Crystal & Space group & Method & Remark & Result \\
\hline
NiRuAl3 & Cmmm & PET-OMat-S (machine-learned potential) & - & cell volume V (20 atoms) 268.3 Å³ \\
BiNi₈Sc₃ & P3m1 & r²SCAN & - & conventional cell volume (12 atoms) 165.4 Å³ \\
B1 aluminium arsenide & - & PET-OMat-S (machine-learned potential) & - & unit cell volume 149.6 Å³; number of atoms in the cell 8 \\
AlZn₈Pt₆ & R3̄ & r²SCAN & - & cell volume (hexagonal axes) 720.9 Å³; number of atoms in the cell 45; volume per atom 16.02 Å³ \\
HfTi2Cr2N5 & R-3m & MACE-MPA-0 (machine-learned potential) & not the ground state & cell volume V (hexagonal axes, Z = 3) 284.5 Å³ \\
titanium(III) nitride & - & optB88-vdW & - & unit cell volume (8 atoms) 76.81 Å³; volume per atom 9.601 Å³ \\
NiSO4 & Cmcm & HSE06 & - & cell volume (24 atoms) 260.2 Å³; volume per atom 10.84 Å³ \\
In₅P₂As₂Sb & R3m & GFN1-xTB (tight binding) & - & unit cell volume (hexagonal axes) 855.8 Å³; number of formula units Z 3 \\
LaNaSe₄ & P4/nbm & r2SCAN+rVV10 & - & unit cell volume 307.3 Å³; number of atoms in the cell 12 \\
B1 lead monosulfide & - & optB88-vdW & - & cell volume (8 atoms) 219.9 Å³ \\
Mo₃Nb & Fm3̄m & GGA-PBEsol & - & unit cell volume 252.7 Å³; number of formula units Z 4 \\
InHgAgI₆ & C2 & GGA-PBE & - & unit cell volume (Z = 4) 3119 Å³; volume per atom 86.64 Å³ \\
cobalt(III) phosphate & Pnma & r2SCAN+U & - & volume of the conventional unit cell 267.8 Å³; number of atoms in the cell 24; volume per atom 11.16 Å³ \\
ReGaI₆ & P1̄ & r2SCAN+rVV10 & - & unit cell volume 1996 Å³; number of atoms in the cell 48; volume per atom 41.59 Å³ \\
SrRuS3 & Pm-3m & GGA-PBE & - & conventional cell volume 107.2 Å³; number of atoms in the cell 5; volume per atom 21.44 Å³ \\
AuIrF₆ & R3̄ & LC-ωPBE & - & unit-cell volume (hexagonal axes, 24 atoms) 404.1 Å³ \\